Calculated properties

| compound | space group | system | functional | remark | result |
|---|---|---|---|---|---|
| HfVAs | Pnma | - | r2SCAN meta-GGA | - | magnitude of the V quadrupole coupling constant 3.44 MHz; highest V NQR frequency 0.736 MHz; principal component of the electric field gradient at the arsenic site -3.24 ×10²¹ V/m²; EFG asymmetry parameter η at the As site 0.90; magnitude of the As quadrupole coupling constant 24.4 MHz; highest As NQR frequency 13.7 MHz |
| Sr2Ni4Si3Ge | Amm2 | - | r2SCAN meta-GGA | - | heat of formation -0.56 eV per atom |
| Nb2Se9 | P-1 | P atom occupying a Se lattice site (P_{Se}), Wyckoff position 2i (0.08, 0.84, 0.17) | HSE06 hybrid DFT | - | trap level E_t − E_v (−/0) 0.90 eV; trap depth E_c − E_t (−/0) 0.58 eV |
| K2Cr3As3 | Amm2 | - | r2SCAN meta-GGA | - | elastic constant C11 115 GPa; elastic constant C12 9.8 GPa; elastic constant C13 8.0 GPa; elastic constant C22 57.0 GPa; elastic constant C23 15.7 GPa; elastic constant C33 57.0 GPa |
| C21H14N4 | P-1 | - | HSE06 hybrid DFT | - | calculated E_g (direct) 4.32 eV; calculated E_g^SOC 4.28 eV |
| Ta2GaB | P6_3/mmc | - | r2SCAN meta-GGA | - | DOS at E_F with SOC 0.22 per eV per atom |
| Co4GaGe3 | R3 | - | r2SCAN+DMFT at 600 K with a fixed double counting | - | share of the density of states projected onto magnetic ions at the poorer gap edge in dynamical mean-field theory (0 if there is no gap or a wide band sets it) 0.00 %; site-averaged persistent magnetic moment μ_Co in DMFT 0.25 Bohr magnetons |
| K4(O2)3 | Cc | - | r2SCAN meta-GGA | - | Fermi-level density of states 0.43 per eV per atom |
| NaReF6 | R-3m | - | SevenNet-l3i5 (machine-learned potential) | - | mean atomic volume 14.7 Å³ per atom |
| TaBrCl | P3m1 | - | HSE06+D3(BJ) | doubtful: the cells may be in different spin or electronic states, so their differences needn't come from the stated change | lowest Γ-point phonon frequency excluding acoustic modes (imaginary reported as negative) 143.6 cm^-1 |
| KOsOCl4 | C2/m | - | r2SCAN+rVV10 | - | Os spin moment magnitude (with SOC) 0.85 Bohr magnetons |
| film of F-43m AlAs(110) on I-42d CuInSe2(110) | - | - | r2SCAN+rVV10 | - | reversible work per unit area to separate the interface into two free surfaces 1.49 J/m^2; distance between the closest film and substrate atoms 2.36 angstrom; dipole at the interface 0.00 eV |
| BaAgGe3 | Fmm2 | - | r2SCAN meta-GGA | - | mean atomic volume 23.0 Å³ per atom |
| C18H24K2O8S2 | P-1 | - | r2SCAN+rVV10 | - | hydrostatic pressure coefficient of the energy gap -30.7 meV/GPa; calculated derivative of the band gap with respect to ln V 0.48 eV; calculated logarithmic volume derivative of the minimum direct bandgap 0.69 eV; incompressibility K 15.7 GPa |
| La4NiCo3O12 | P-1 | evaluated at temperature T = 600 K | r2SCAN+U | - | 50% quantile of the κ_L-weighted phonon frequency distribution for a 100 nm grain size 72 cm^-1; 90% quantile of the κ_L-weighted phonon frequency distribution for a 100 nm grain size 329 cm^-1 |
| Ag2HgSnTeS3 | Cm | - | HSE06+D3 | - | mean atomic volume 25.5 Å³ per atom |
| AgIn3As2S2 | P-4m2 | - | MN15 | - | calculated minimum direct energy gap 1.960 eV |
| a-(Al2O3)0.419(SiO2)0.387(Ta2O5)0.194 | - | - | r2SCAN meta-GGA | a learned potential made the glass | formation energy per atom (ΔE_f) -3.012 eV per atom |
| SrInAs | Pnma | - | r2SCAN+rVV10 | - | L* (CIELAB colour) 71; a* (CIELAB colour) -2; CIELAB yellow-blue coordinate b* -2; metric chroma C*_ab 2 |
| ZrPd6Au5 | Cmmm | - | r2SCAN meta-GGA | - | heat of formation -0.38 eV per atom |
| CsC4 | R-3m | (0001)-oriented surface | r2SCAN+rVV10 | - | work function 2.36 eV |
| V4Te7Se | P3m1 | - | PBEsol+DMFT | - | largest local d moment surviving at long times in the paramagnet 1.245 Bohr magnetons; max. instantaneous d moment 2.196 Bohr magnetons |
| Sc2ZrGa | P4/mmm | - | r2SCAN meta-GGA | - | interband ε_2 at 0.5 eV 29; interband ε_2 at 0.75 eV 33; interband ε_2 at 1 eV 37; interband ε_2 at 1.25 eV 35; interband ε_2 at 1.5 eV 30; interband ε_2 at 2 eV 18 |
| PtRuO4 | I41md | - | r2SCAN meta-GGA | - | Weiss temperature -486 K |